Computed values

Within DFT (r2SCAN), a dilute Rh solute in BaMo6S8 in R-3 (remark: it replaces Mo; with a chemical potential of -0.27 eV for the replaced atom) is found to have a dissolution energy from the elemental solute of -0.20 eV.
Within DFT (r2SCAN), a dilute Ti solute in B2 nickel monoaluminide (remark: it replaces Al; with a chemical potential of -1.14 eV for the replaced atom) is found to have a dissolution energy from the elemental solute of -0.79 eV.
Within DFT (r2SCAN), a dilute Co solute in NbO in Pm-3m (remark: it replaces Nb; with a chemical potential of -0.38 eV for the replaced atom) is found to have a dissolution energy from the elemental solute of 1.54 eV.
Within DFT (r2SCAN), dilute Ta_Mo in WC-type molybdenum mononitride (remark: with a chemical potential of 0.0 eV for the replaced atom) is found to have a dissolution energy from the elemental solute of -1.88 eV.
A dilute Rh solute in ScLaSb in I4/mmm was studied in r²SCAN+rVV10 (remark: it replaces Sb; with a chemical potential of -3.01 eV for the replaced atom), where its dissolution energy from the elemental solute equals -1.24 eV.
Within DFT (r2SCAN), a dilute Au solute in CuNi3 in Pm-3m (remark: it replaces Ni; with a chemical potential of 0.0 eV for the replaced atom) is found to have a dissolution energy from the elemental solute of 0.39 eV.
Within DFT (r2SCAN), a dilute Al solute in alpha-Sn in Fd-3m (remark: it replaces Sn) is found to have a dissolution energy from the elemental solute of 0.22 eV, an enthalpy of dissolution per solute atom at saturation of 0.22 eV and a volume change of the host lattice of -13.2 Å³ per solute atom.
A dilute Al solute in B2 ZnCu was studied in DFT (r2SCAN) (remark: it replaces Zn; with a chemical potential of -0.18 eV for the replaced atom), where its dissolution energy from the elemental solute equals -0.54 eV.
Within DFT (r2SCAN), a dilute Al solute in Zr3GaC2 in P63/mmc (remark: it replaces Ga; with a chemical potential of -0.84 eV for the replaced atom) is found to have a dissolution energy from the elemental solute of -0.43 eV.
Within DFT (r2SCAN), a dilute Al solute in Zr3RuO in Cmcm (remark: it replaces Ru; with a chemical potential of -1.31 eV for the replaced atom) is found to have a dissolution energy from the elemental solute of -0.77 eV.
Within DFT (r2SCAN), a dilute Ag solute in Fe3C-type Pt3Si (remark: it replaces Si; with a chemical potential of -2.41 eV for the replaced atom) is found to have a dissolution energy from the elemental solute of 0.42 eV.
A dilute Ta solute in moncheite (platinum ditelluride) was studied in r²SCAN+rVV10 (remark: it replaces Pt; with a chemical potential of -1.28 eV for the replaced atom), where its dissolution energy from the elemental solute equals 0.17 eV.
Within DFT (r2SCAN), a dilute Se solute in Sn3PdSr in I4mm (remark: it replaces Sn; with a chemical potential of -0.09 eV for the replaced atom) is found to have a dissolution energy from the elemental solute of -0.75 eV.
Within DFT (r2SCAN), a dilute S solute in Nb5Se4 in I4/m (remark: it replaces Se; with a chemical potential of -1.76 eV for the replaced atom) is found to have a dissolution energy from the elemental solute of -2.22 eV.
Within DFT (r2SCAN), a dilute Al solute in GaTi2C MAX phase in P63/mmc (remark: it replaces Ga; with a chemical potential of -0.89 eV for the replaced atom) is found to have a dissolution energy from the elemental solute of -0.60 eV.
Within DFT (r2SCAN), a dilute Sn solute in Mn5SiB2 in I4/mcm (remark: it replaces Si; with a chemical potential of -1.13 eV for the replaced atom) is found to have a dissolution energy from the elemental solute of 1.74 eV.
A dilute Fe solute in orthorhombic copper germanium selenide was studied in DFT (r2SCAN) (remark: it replaces Ge; with a chemical potential of 0.0 eV for the replaced atom), where its dissolution energy from the elemental solute equals -0.20 eV.
A dilute Cu solute in VCr2C in Cmcm was studied in DFT (r2SCAN) (remark: it replaces V; with a chemical potential of -1.2 eV for the replaced atom), where its dissolution energy from the elemental solute equals 0.70 eV.
A dilute Pt solute in WC-type niobium mononitride was studied in DFT (r2SCAN) (remark: it replaces Nb; with a chemical potential of -1.63 eV for the replaced atom), where its dissolution energy from the elemental solute equals 3.29 eV.
A dilute Fe solute in AlTi2N in P63/mmc was studied in DFT (r2SCAN) (remark: it replaces Al; with a chemical potential of -0.78 eV for the replaced atom), where its dissolution energy from the elemental solute equals 0.56 eV.